Cr₈GeSi₁₃ (Cm, no. 8) by GGA-PBE (remark: another spin order may be lower) => magnetic moment 1.52 μB per formula unit